DFT results

Ga4P2AsSb (space group P3m1) / GFN1-xTB (tight binding) / unit-cell volume 194.8 Å³ / number of formula units Z 1
Pb3SiGe4 (space group P-43m) / PET-OMAD-S (machine-learned potential) / unit cell volume (Z = 1) 229.2 Å³
MgZnO2 (space group R3m) / rigid-ion Morse (force field) / unit cell volume (hexagonal axes, 12 atoms) 142.6 Å³
Au4Ge3 (space group I-43d) / DFT (PBEsol) / unit-cell volume (Z = 4) 507.9 Å³